{"compound": "CaTi2F10", "space_group": "C2", "method": "r2SCAN", "average Bader volume of Ca [Å^3]": 11.8, "average Bader volume of Ti [Å^3]": 6.6, "average Bader volume of F [Å^3]": 16.7}
{"compound": "amorphous O0.75W0.25", "system": "silver at an interstitial site, average over sites", "method": "HSE06", "remark": "this method failed its lab check; a learned potential made the glass; the carrier often lies away from the defect", "(+3/+2) thermodynamic transition level above the valence band edge [eV]": 1.48, "(+3/+2) thermodynamic transition level below the conduction band edge [eV]": 2.29, "(+1/0) thermodynamic transition level above the valence band edge [eV]": 3.31, "(+1/0) thermodynamic transition level below the conduction band edge [eV]": 0.45, "(0/-1) thermodynamic transition level above the valence band edge [eV]": 3.49, "(0/-1) thermodynamic transition level below the conduction band edge [eV]": 0.28}
{"compound": "orthorhombic La2HfO5", "space_group": "Cmcm", "system": "300 K", "method": "r2SCAN", "single-grain lattice thermal conductivity κl (a axis, 100 nm grain) [W/(m K)]": 4.8, "intragranular κ_lat along the b axis (grain size 100 nm) [W/(m K)]": 2.8, "c-axis κph within one 100 nm crystallite [W/(m K)]": 4.5}
{"compound": "monoclinic Y2VO5", "space_group": "C2/c", "method": "r2SCAN+U", "ΔEf [eV per atom]": -3.40}
{"compound": "tetragonal VNi9Ge2", "space_group": "P4/mmm", "method": "r2SCAN", "absorptive part of the interband relative permittivity at 3 eV": 13, "absorptive part of the interband relative permittivity at 5 eV": 7.2}
{"compound": "orthorhombic DyPdGa", "space_group": "Pnma", "method": "r2SCAN", "number of electrons in occupied 5d states per Dy atom": 2.0, "EF-referenced center of mass of the occupied Dy 5d partial DOS [eV]": -2.53, "number of electrons in occupied 4d states per Pd atom": 9.2, "EF-referenced center of mass of the occupied Pd 4d partial DOS [eV]": -3.60, "number of electrons in occupied 4s states per Ga atom": 1.2, "EF-referenced center of mass of the occupied Ga 4s partial DOS [eV]": -6.64}
{"compound": "cubic TiFeIrIn", "space_group": "F-43m", "system": "(110) facet, TiFeIrIn-terminated, with TiFeIrIn beneath", "method": "r2SCAN", "E_surf [J m-2]": 1.65}
{"compound": "monoclinic CuV4O11", "space_group": "Cm", "system": "(010) facet, CuV4O11-terminated, with CuV4O11 beneath", "method": "r2SCAN", "computed electronic band gap of the surface [eV]": 0.64}
{"compound": "tetragonal Pd4CuAl5", "space_group": "P4/mmm", "method": "r2SCAN", "absorption cross section per unit volume of a small sphere in water from 400 to 700 nm [μm²/μm³]": 26, "absorption cross section per unit volume of a small sphere in water from 700 to 1350 nm [μm²/μm³]": 3.4}
{"compound": "NaV2O5", "space_group": "Pmmn", "method": "HSE06", "remark": "in its own antiferromagnetic order", "total magnetic moment per atom [Bohr magnetons per atom]": 0.00}
{"compound": "Mg4NiPt2", "space_group": "R-3m", "method": "r2SCAN", "ρλ along the worst axis [×10⁻¹⁶ Ω m²]": 17.0}
{"compound": "D03 Fe3Ge", "system": "+3% biaxial strain parallel to (110), zero out-of-plane strain", "method": "PBEsol+DMFT", "maximum long-time d-shell magnetic moment in the paramagnetic phase [Bohr magnetons]": 2.453, "largest unscreened (instantaneous) d-shell local moment [Bohr magnetons]": 2.682}